DFT results

crystal & space group & case & functional & remark & result \\
\hline
spiroffite-type Co2Te3O8 & - & - & r²SCAN+U and PBEsol+U & - & static ε_r 15.8 \\
HfTi6Mn2 & C2/m & - & r2SCAN meta-GGA & - & atomic volume 16.0 Å^3/atom \\
Pb5S3Se2 & Immm, no. 71 & - & DFT (PBEsol) & - & formation energy per atom -0.55 eV per atom \\
intermetallic Co3Ga2Al2 & R-3m, no. 166 & - & r2SCAN meta-GGA & - & rms Fermi velocity 3.21 10⁵ m/s; ħω_p,a 3.42 eV; plasma frequency for light polarized along b 3.42 eV; Drude plasma frequency for E ∥ c 2.30 eV \\
Ag2AuNpO6 (silver gold neptunium oxide) & C2/m, no. 12 & - & r²SCAN with spin–orbit coupling & - & valence-band spin-splitting energy 0.00 meV; valence-band spin-splitting strength α_v 0.00 eV Å; conduction-electron spin splitting 0.00 meV; conduction-band spin-splitting coefficient α 0.00 eV Å \\
Na2ThAs2 (sodium thorium arsenide) & P-3m1, no. 164 & under biaxial strain of +1.2% in the (11-20) plane & r2SCAN meta-GGA & - & calculated lowest direct band-gap energy E_dir 1.878 eV \\
Cu2Lu2S2TeSe & Cm, no. 8 & - & DFT (PBEsol) & doubtful & static ε_r 16.8 \\
Tl3In4GaI8 (thallium indium gallium iodide) & R-3m, no. 166 & - & r²SCAN+rVV10 & - & Tl 6s PDOS per atom integrated over occupied states 2.0; centroid of the occupied Tl 6s PDOS (E_VBM = 0) -4.85 eV; Tl 6p PDOS per atom integrated over occupied states 1.0; In 5s PDOS per atom integrated over occupied states 1.9; centroid of the occupied In 5s PDOS (E_VBM = 0) -3.18 eV; In 5p PDOS per atom integrated over occupied states 1.0 \\
kawazulite (Bi2Te2Se) & - & - & optB86b-vdW & - & atomic volume 32.6 Å^3/atom \\
Cu2CdSiSe2S2 & C2 & - & r2SCAN meta-GGA & - & D_calc 4.93 g/cc; E_compound − E_competing phases 12 meV per atom; cohesive energy 3.61 eV per atom \\
Ti3InO & Pm-3m & - & r2SCAN meta-GGA & - & ω_p 3.89 eV; √⟨v_F²⟩ 3.70 ×10⁵ m/s; product of electrical resistivity ρ and carrier mean free path λ 12.2 ×10⁻¹⁶ Ω m²; transport spin polarisation 13 % \\
Pb3ZrTi2O9 (lead zirconium titanium oxide) & Pmm2, no. 25 & V_Ti center, defect formation energy minimized over growth conditions & r²SCAN with HSE06 band edges & - & formation energy (E_F = E_g/2) 0.08 eV \\
intermetallic Pd2AuIn2 & Cmc2_1, no. 36 & - & r2SCAN meta-GGA & - & 44 component of the elastic stiffness tensor in Voigt notation 17.8 GPa; 55 component of the elastic stiffness tensor in Voigt notation 44.7 GPa; 66 component of the elastic stiffness tensor in Voigt notation 29.7 GPa \\
intermetallic TiNi2Cu & Pmmn, no. 59 & (100) surface plane, terminated by TiNi2Cu over TiNi2Cu & r2SCAN meta-GGA & - & Ti surface-atom displacement along the outward normal, referenced to the slab center -0.09 Å; Ni surface-atom displacement along the outward normal, referenced to the slab center -0.07 Å; Cu surface-atom displacement along the outward normal, referenced to the slab center 0.03 Å \\
RhGeTe4 & C2/m, no. 12 & - & r²SCAN+rVV10 & - & DOS at the Fermi level 0.44 per eV per atom \\
intermetallic Sc6RhIr5 & Cmmm, no. 65 & Ir-193 Mossbauer data & r2SCAN meta-GGA & - & average isomer shift relative to Ir metal 1.15 mm/s \\
MoY2Te3O12 & Pnma, no. 62 & - & r²SCAN+rVV10 & - & effective mass of electrons along the crystallographic b axis 0.99 mₑ; effective electron mass in the c direction 3.1 mₑ; effective mass of electrons along the crystallographic a axis 44 mₑ \\
Rh5Zn4Si & P4/mmm & - & SevenNet-0 (machine-learned potential) & - & min. optical phonon freq. at Γ (imag. as negative) 52.05 1/cm \\
YLuSeS & R3m, no. 160 & (01-12) surface plane & RPBE & - & RPBE E_ads(N2, molecular) -0.22 eV \\
MoCr2Ge (molybdenum chromium germanide) & P4_2/mmc, no. 131 & - & r2SCAN meta-GGA & - & V_zz(Mo) 3.68 ×10²¹ V/m²; quadrupole asymmetry parameter for molybdenum 0.91; abs(C_Q) for Mo 1.96 MHz; highest nuclear quadrupole resonance frequency of molybdenum 0.525 MHz; V_zz(Cr) -1.74 ×10²¹ V/m²; quadrupole asymmetry parameter for chromium 0.55 \\
Rb2TeS4 & C2/m, no. 12 & - & r²SCAN with spin–orbit coupling & - & valence-band spin-splitting energy 0.00 meV; valence-band spin-splitting strength α_v 0.00 eV Å; conduction-electron spin splitting 0.00 meV; conduction-band spin-splitting coefficient α 0.00 eV Å \\
PtGeSe & Pca2_1, no. 29 & for T = 600 K & r2SCAN meta-GGA & - & frequency at 50% cumulative lattice thermal conductivity for 100 nm grains 66 1/cm; frequency at 90% cumulative lattice thermal conductivity for 100 nm grains 124 1/cm \\
Re2WS2Se4 & Cm, no. 8 & - & r²SCAN+D3(BJ) & - & formation energy per atom -0.46 eV per atom \\
intermetallic PdPtCdSn & Cmcm, no. 63 & - & DFT (PBEsol) & - & magnetization M 0.00 Bohr magnetons per atom \\